Compound & Space group & Case & Functional & Result \\
\hline
antiperovskite AlLa₃N & - & (210)-oriented surface & r2SCAN & E_vac − E_F 2.62 eV \\
Pt₅NiCo₃ & I4mm, tetragonal & (109)-oriented surface & r2SCAN & specific surface energy 1.78 J/m2 \\
CuPd₂Y₃ & P2₁/m, monoclinic & - & r2SCAN & formation energy -0.70 eV per atom \\
Zn₄Cu₄Sr & I4/m, tetragonal & - & r2SCAN & electric field gradient V_zz at Sr 5.49 ×10²¹ V/m²; strontium electric field gradient (EFG) asymmetry parameter 0.00; absolute value of the nuclear quadrupole coupling constant of strontium 40.5 MHz; position of the highest-frequency peak in the strontium NQR spectrum 6.74 MHz; electric field gradient V_zz at Cu 2.46 ×10²¹ V/m²; copper electric field gradient (EFG) asymmetry parameter 0.33 \\
Al₄InBa₂Ge₃ & P4̄m2, tetragonal & - & r2SCAN & ε_1 at 633 nm 3.3; imaginary dielectric function ε_2(633 nm) 22 \\
NbFe5 & F-43m & - & r2SCAN & average Bader charge of Nb 1.06 e; average Bader charge of Fe -0.21 e \\
Pu₂UAcO₈ & Pmmm, orthorhombic & - & r2SCAN & formation energy -3.60 eV per atom \\
Fm-3m SrS(100) on I4/mmm Cs2HgO2(001) & - & - & r2SCAN+rVV10 & interfacial work of separation 0.543 J/m2; d_min (film–substrate) 2.68 Å; dipole potential step across the interface 3.40 eV \\
MoLa₆O₁₂ & R3̄, rhombohedral & H interstitial (Hᵢ) & the study of a defect (r2SCAN, against HSE06's band edges, with one trapped carrier's self-interaction removed) & defect formation energy at mid-gap under the most favorable growth conditions -0.22 eV \\
VSi & Fm3̄m, cubic & - & HSE06 & DOS near E_F (about ±0.2 eV) 0.707 states/eV per atom; mean carrier speed at the Fermi energy 5.213 10⁵ m/s \\
HgCdS2 & R3m & (01-18) surface, ending in HgS (out of HgCdS2) over HgCdS2, from the bulk band edges & r2SCAN+rVV10 & surface electron affinity χ 5.60 eV \\
Mn3TiN3 & P4/mmm & - & r2SCAN & formation energy -0.90 eV per atom \\
UTlK₂Cl₆ & C2/m, monoclinic & - & r2SCAN+U & net magnetization 0.30 μB per atom \\
Al₂₀Cr₂Yb & Fd3̄m, cubic & - & r2SCAN & formation energy -0.14 eV per atom \\
CuYTe₂ & Pnma, orthorhombic & - & r2SCAN+rVV10 & mean Y Bader volume 16.1 Å^3; mean Cu Bader volume 16.3 Å^3; mean Te Bader volume 39.6 Å^3 \\
Co₂FeSc₃ & P4/mmm, tetragonal & - & r2SCAN & largest site-resolved magnetic moment 2.80 μ_B; volume magnetization μ_0M 0.31 T; abs((N_↑ − N_↓)/(N_↑ + N_↓)) at E_F 18 %; lowest energy among non-FM spin configurations, referenced to FM 5.3 meV per magnetic atom \\